crystal & symmetry & case & functional & remark & result \\
\hline
LaEuI4 & C2/c, No. 15 & - & r2SCAN+rVV10 & - & ΔE to next VB (same spin) 0.00 eV \\
Mg2SnSe4 & Cmc21, No. 36 & - & DFT (PBEsol) & - & volume per atom 23 Å^3/atom \\
Ru4Rh5 & I4/mmm, No. 139 & point defect O_i (q = 0), in the rhodium-rich limit, using a cell of 27 atoms & r2SCAN meta-GGA & - & formation energy E_f 1.3 eV \\
NaIn(BF4)2 & P-3, No. 147 & - & r2SCAN meta-GGA & - & me* in the ab plane 1.0 mₑ; electron m* (∥ c) 1.1 mₑ \\
Ag2BiSbTe4 & P2/m & - & r2SCAN+rVV10 & - & stiffness matrix element C11 77.9 GPa; stiffness matrix element C12 39.4 GPa; stiffness matrix element C13 45.3 GPa; stiffness matrix element C22 86.9 GPa; stiffness matrix element C23 45.4 GPa; stiffness matrix element C33 78.8 GPa \\
hexagonal gallium mononitride & - & (Fe_Ga–V_N) defect complex & HSE06 hybrid DFT & - & pairing energy (Fermi level at the valence band maximum, positive means attraction) 0.11 eV; pairing energy (Fermi level in the middle of the gap, positive means attraction) 0.16 eV; pairing energy (Fermi level at the conduction band minimum, positive means attraction) 1.77 eV; pairing energy (neutral defects, positive means attraction) 1.65 eV \\
Ag3AlB8 & P6/mmm, No. 191 & - & r2SCAN meta-GGA & - & density 6.019 g cm⁻³; mean nearest-neighbour distance 2.025 Å; cell parameter a 3.020 Å; c 15.27 Å; mean distance between the silver site and the 12 closest atoms 2.681 Å \\
Sr2ScNbO6 & I4/m & - & DFT (PBEsol) & - & volume per atom 13 Å^3/atom \\
amorphous Si51B32Ge17 oxide & - & - & r2SCAN+rVV10 & a learned potential made the glass; the cells have voids & specific heat capacity in the harmonic approximation at 100 K 0.270 J g⁻¹ K⁻¹; specific heat capacity in the harmonic approximation at 150 K 0.403 J g⁻¹ K⁻¹; specific heat capacity in the harmonic approximation at 200 K 0.516 J g⁻¹ K⁻¹; specific heat capacity in the harmonic approximation at 250 K 0.613 J g⁻¹ K⁻¹; specific heat capacity in the harmonic approximation at 300 K 0.695 J g⁻¹ K⁻¹; specific heat capacity in the harmonic approximation at 400 K 0.824 J g⁻¹ K⁻¹ \\
Rh2In3 & P-3m1, No. 164 & - & r2SCAN meta-GGA & - & occupation n_4d per Rh atom 8.5; normalized first moment of the occupied Rh 4d projected density of states about EF -2.20 eV; occupation n_5s per In atom 1.0; normalized first moment of the occupied In 5s projected density of states about EF -6.16 eV; occupation n_5p per In atom 1.9; normalized first moment of the occupied In 5p projected density of states about EF -3.43 eV \\
CsRuP4O12 & P21, No. 4 & - & r2SCAN meta-GGA & - & distance to the convex hull 0.0 meV per atom; E_coh per atom 5.17 eV per atom; density 3.51 g cm⁻³ \\
Cs2KAlP2 & Ibam, No. 72 & - & r2SCAN meta-GGA & - & r2SCAN band gap before spin-orbit correction 1.60 eV \\
Hf3Co2In3 & P-62m, No. 189 & - & r2SCAN meta-GGA & - & E_form -0.3 eV per atom \\
TaNiTe5 & Cmcm & holes & r2SCAN+SOC & The undoped crystal's own electrons and holes change the coefficient by 10 μV/K or more up to 10²¹ per cm³ at 300 K, up to 10²¹ at 600 K and up to 10²¹ at 900 K, and the second set's often at heavier doping and lower temperature too. Those values, of which some even have their sign reversed, hang on the overlap, and on giving electrons and holes the same relaxation time. r2SCAN can close a real gap. HSE06 gives these bands no gap & thermoelectric power at 300 K and a carrier density of 1e+18 cm⁻³ -1 μV/K; thermoelectric power at 300 K and a carrier density of 1e+19 cm⁻³ -1 μV/K; thermoelectric power at 300 K and a carrier density of 1e+20 cm⁻³ -2 μV/K; thermoelectric power at 300 K and a carrier density of 1e+21 cm⁻³ -2 μV/K \\
Ba2TiS4 & Pnma, No. 62 & point defect Ta_Ti, at the chemical potential limit most favorable to the defect & r2SCAN+rVV10 with HSE06 band edges & further charges may be stable & E_form (EF at midgap) 0.08 eV \\
IrTeS2 & C2/m & - & DFT-LDA & - & electronic density of states near the Fermi level (within about 0.4 eV) 0.303 states/eV per atom \\